Ca$_2$Pd$_4$SnSb$_3$ in P$\bar{4}$m2, 121Sb Mössbauer spectrum | r2SCAN meta-GGA | mean isomer shift against InSb: 1.03 mm/s
Mg2TaNi3Sb3 in Cc, 121Sb Mössbauer spectrum | r2SCAN meta-GGA | mean isomer shift against InSb: 2.51 mm/s
Sb2AsSe in Cm, 121Sb Mössbauer spectrum | r²SCAN+rVV10 | mean isomer shift against InSb: -4.30 mm/s
Sr$_2$TiPd$_3$Sb$_4$ in P$\bar{4}$m2, 121Sb Mössbauer spectrum | r2SCAN meta-GGA | mean isomer shift against InSb: 0.56 mm/s
PuCdSb$_2$ in P4/nmm, 121Sb Mössbauer spectrum | r²SCAN+rVV10 | mean isomer shift against InSb: -0.69 mm/s
InGaAlSb$_3$ in Imm2, 121Sb Mössbauer spectrum | r²SCAN+rVV10 | mean isomer shift against InSb: 0.88 mm/s
Sr$_2$AgAu$_4$Sb$_3$ in P$\bar{4}$m2, 121Sb Mössbauer spectrum | r²SCAN+rVV10 | mean isomer shift against InSb: 0.50 mm/s